Crystal & Symmetry & Method & Result \\
\hline
Ca2NiPtO6 & C2/m, #12 & r²SCAN & unit-cell volume 217.8 Å³; number of formula units Z 2 \\
PbCd24Be7O32 & Cm, #8 & HSE & unit-cell volume (128 atoms) 1741 Å³ \\
ZrGeAs & P4/nmm, #129 & r²SCAN & unit-cell volume (Z = 2) 113.5 Å³ \\
LiCe2OsO6 & P21/c, #14 & GGA-PBEsol & unit-cell volume (Z = 2) 228.8 Å³; volume per atom 11.44 Å³ \\
V2CoRh9 & P4/mmm, #123 & r²SCAN & unit-cell volume 160.7 Å³; number of formula units Z 1; volume per atom 13.39 Å³ \\
Na5Fe3O8 & P43212, #96 & r²SCAN & unit-cell volume (Z = 4) 683.5 Å³ \\
tetradymite (Te2Bi2S) & - & rVV10 & unit-cell volume (hexagonal axes, 15 atoms) 491.9 Å³ \\
Bi2HgSe2Cl4 & C2/m, #12 & r²SCAN & unit-cell volume 493.6 Å³; number of atoms in the cell 18 \\
AgClBr2 & C2/m, #12 & r²SCAN & unit-cell volume 223.1 Å³; number of atoms in the cell 8; volume per atom 27.89 Å³ \\
Hf2Zr2Al3 & P6/mmm, #191 & r²SCAN & unit-cell volume 135.7 Å³; number of atoms in the cell 7; volume per atom 19.39 Å³ \\
YPtAl & P-62m, #189 & r²SCAN & unit-cell volume (Z = 3) 176.9 Å³ \\
Mo2IrCo & I4/mmm, #139 & PET-OMat-S (machine-learned potential) & unit-cell volume 112.0 Å³; number of formula units Z 2 \\
Rb2In2(Te4O10)(TeO3)2 & P-1 & r²SCANh & unit-cell volume 460.5 Å³; number of formula units Z 1; volume per atom 17.71 Å³ \\
In4AlP4As & Imm2 & MACE-MPA-0 (machine-learned potential) & unit-cell volume 518.3 Å³; number of atoms in the cell 20 \\
Y4Hf2TiSnO14 & C2/m & r²SCAN & unit-cell volume 554.2 Å³; number of formula units Z 2 \\
AlB2-type niobium diboride & P6/mmm, #191 & PET-MAD-S 1.6 (machine-learned potential) & unit-cell volume 27.97 Å³; number of atoms in the cell 3; volume per atom 9.322 Å³ \\